Within DFT-r2SCAN, LaZrNi2 in No. 123 is found to have a nearest-neighbour Zr–Ni distance of 2.68 Å and a nearest-neighbour La–Ni distance of 3.19 Å.
Within r²SCAN+rVV10, Ni3MnTe8 in No. 12 is found to have a largest magnetic moment from the spin density integrated over an atomic sphere of 3.47 μ_B.
the Co2Ag2Cu(001) surface in No. 12 (5.5 Å thick) was studied in DFT-r2SCAN, where its work function equals 4.30 eV.
Within DFT-r2SCAN, BaMg9Zn2 in I41/amd is found to have an imaginary part of the interband dielectric function at 3 eV of 6.2 and an imaginary part of the interband dielectric function at 5 eV of 1.4.
PdCu4Au in No. 11 was studied in DFT-r2SCAN, where its EFG tensor eigenvalue Vzz for Pd equals 1.12 ×10²¹ V/m², its (Vxx − Vyy)/Vzz at the Pd site equals 0.82, its absolute value of eQV_zz/h at the palladium nucleus equals 17.9 MHz and its highest NQR transition frequency for Pd equals 4.89 MHz.
Within r²SCAN+rVV10, monoclinic NbSb2 (001) on a rock-salt LuN (100) substrate (remark: this method failed a lab check: work of separation) is found to have a W_sep of 1.81 J m⁻².
In2Ga2Sn in No. 127 was studied in DFT-r2SCAN, where its imaginary part of the interband dielectric function at 0.5 eV equals 202, its imaginary part of the interband dielectric function at 0.75 eV equals 161, its imaginary part of the interband dielectric function at 1 eV equals 85, its imaginary part of the interband dielectric function at 1.25 eV equals 58, its imaginary part of the interband dielectric function at 1.5 eV equals 38 and its imaginary part of the interband dielectric function at 2 eV equals 21.
Within r²SCAN+rVV10, Tl2CrU2S6 in No. 12 is found to have a Tl 6s partial density of states at the Fermi level per eV per Tl atom of 0.003, a Tl 6p partial density of states at the Fermi level per eV per Tl atom of 0.052, a Cr 3d partial density of states at the Fermi level per eV per Cr atom of 0.37, a U 6d partial density of states at the Fermi level per eV per U atom of 0.13, a U 5f partial density of states at the Fermi level per eV per U atom of 0.86 and a S 3p partial density of states at the Fermi level per eV per S atom of 0.044.
LiEu2IrO6 in P21/c was studied in DFT-r2SCAN, where its CIE L* equals 55, its colour parameter a* equals -8 and its C* (CIELAB color) equals 9.
ZrCrGa5 in P4/mmm was studied in DFT-r2SCAN, where its magnetization M equals 0.00 μB/atom.
HfZrSbAs in No. 186 was studied in DFT-r2SCAN, where its EFG tensor eigenvalue Vzz for Hf equals -6.41 ×10²¹ V/m², its (Vxx − Vyy)/Vzz at the Hf site equals 0.00, its absolute value of eQV_zz/h at the hafnium nucleus equals 522 MHz, its highest NQR transition frequency for Hf equals 112 MHz, its EFG tensor eigenvalue Vzz for Zr equals -2.24 ×10²¹ V/m² and its (Vxx − Vyy)/Vzz at the Zr site equals 0.00.
C6H8CdN10O4 in No. 15 was studied in r²SCAN+rVV10, where its band gap pressure coefficient equals -90.7 meV/GPa, its computed hydrostatic deformation potential of the gap (dE_g/dlnV) equals 1.65 eV, its computed logarithmic volume derivative of the minimum direct bandgap equals 1.62 eV and its incompressibility K equals 18.2 GPa.
Within DFT-r2SCAN, SrPtAuSb2 in No. 11 is found to have an average Bader volume of Sr of 19.7 Å³, an average Bader volume of Pt of 26.7 Å³, an average Bader volume of Au of 25.5 Å³ and an average Bader volume of Sb of 25.1 Å³.
non-crystalline Nb0.51Ti0.27La0.22O2.145 was studied in r²SCAN+rVV10 (remark: a learned potential made the glass), where its specific mass equals 4.84 g/cm³.
HfTi2Se in No. 63 was studied in DFT-r2SCAN, where its EFG tensor eigenvalue Vzz for Hf equals 23.0 ×10²¹ V/m², its (Vxx − Vyy)/Vzz at the Hf site equals 0.05, its absolute value of eQV_zz/h at the hafnium nucleus equals 1873 MHz, its highest NQR transition frequency for Hf equals 401 MHz, its EFG tensor eigenvalue Vzz for Ti equals -2.46 ×10²¹ V/m² and its (Vxx − Vyy)/Vzz at the Ti site equals 0.00.
Rb5AgO2(CO3) in No. 25 was studied in r²SCAN+rVV10, where its E_hull equals 57 meV atom⁻¹, its cohesive energy per atom equals 3.88 eV/atom and its volumetric mass density equals 3.63 g/cm³.
Within DFT-r2SCAN, Ti3Fe2Zn in No. 123 (remark: metallic, and in good metals electrons carry most of the heat) is found to have a K/G of 1.75, a P-wave velocity VP of 5.76 km/s, a shear wave velocity of 3.28 km/s, an average sound velocity of 3.64 km/s, a ΘD of 450 K and a κ_min of 1.2 W/m·K.
Hg2Mo2O7 in No. 2 was studied in DFT-r2SCAN, where its r2SCAN-BTE phonon thermal conductivity at 300 K, maximised over all directions equals 3.41 W/m·K.
Within r²SCAN+rVV10, cubic MgPd (110) on an α-B6O (10-11) substrate is found to have a shortest interatomic distance across the interface of 1.91 Å and an interfacial dipole of -1.27 eV.
Li2NpMo2O10 in No. 2 was studied in DFT-r2SCAN, where its electron effective mass me* along the b direction equals 1.8 m₀ and its me* at 15° from [10−1] equals 49 m₀.
O on N's site in C6H4Ag2N8 in Pna21 (site 4a at 0.15 0.28 0.47) was studied in r²SCAN+rVV10 with HSE06 band edges, where its ZPL (h⁺ capture at q = -1) equals 1.84 eV, its relaxation energy for hole capture in charge state -1 equals 0.53 eV, its mean phonon energy ħω for hole capture at q = -1 equals 42 meV, its PL peak position for radiative hole capture by the -1 charge state equals 1.31 eV and its luminescence band width at 300 K for capture of a hole by the defect with charge -1 equals 0.43 eV.
Li2ScSbO in No. 123 was studied in DFT-r2SCAN, where its Sc 3d partial density of states at the Fermi level per eV per Sc atom equals 0.044, its Sb 5s partial density of states at the Fermi level per eV per Sb atom equals 0.00, its Sb 5p partial density of states at the Fermi level per eV per Sb atom equals 0.051 and its O 2p partial density of states at the Fermi level per eV per O atom equals 0.001.
C13H13NOS in No. 7 was studied in r²SCAN+rVV10, where its EFG tensor eigenvalue Vzz for O equals 14.3 ×10²¹ V/m², its (Vxx − Vyy)/Vzz at the O site equals 0.72, its absolute value of eQV_zz/h at the oxygen nucleus equals 8.84 MHz, its highest NQR transition frequency for O equals 2.45 MHz, its EFG tensor eigenvalue Vzz for N equals -7.64 ×10²¹ V/m² and its (Vxx − Vyy)/Vzz at the N site equals 0.30.
Within r²SCAN+rVV10, fcc Pt (100) on a rhombohedral NaErS2 (10-14) substrate (remark: this method failed a lab check: work of separation) is found to have a W_sep of 1.87 J m⁻².
Within DFT-PBEsol, a neutral vacant P site (next to 1 Al and 3 In) in InAl5N3P3 in No. 156 (48-atom supercell, elemental reference states) is found to have a formation energy of -0.67 eV.
Within DFT-PBEsol, Zr4RuRh in P4/mmm is found to have a formation energy per atom of -0.49 eV/atom.
Rb2AuF in No. 166 was studied in DFT-r2SCAN, where its softest optical mode frequency at q = 0 (negative if unstable) equals 57.11 1/cm, its direction-averaged optical dielectric constant equals 3.337, its static refractive index n(0) averaged over directions equals 1.827 and its optical birefringence (extraordinary minus ordinary) equals -0.205.
Within DD-RSH-CAM, a vacant In site in CuInZrSe3 in No. 63 is found to have a (0/−) defect level above the top of the valence band of 0.00 eV and a (0/−) defect level below the bottom of the conduction band of 0.70 eV.
Within r²SCAN+rVV10, C8H9N3O2S2 in P-1 is found to have an electron effective mass of 10.00 m₀.
Within DFT-r2SCAN, Ga2SiSe in No. 122 is found to have an electron effective mass of 0.19 m₀.
SnGe3Si6 in No. 44 (under biaxial strain of +3% in the (100) plane) was studied in BEEF-vdW (remark: doubtful: differences from other cells or methods may come from unequal k-meshes, smearings or other settings), where its softest optical mode frequency at q = 0 (negative if unstable) equals 52.79 1/cm.
Nb3V3Ru2 in No. 38 ((1+1) SL) was studied in DFT-r2SCAN, where its D(E) averaged from about 0.4 eV below to about 0.4 eV above EF equals 0.686 states/eV per atom.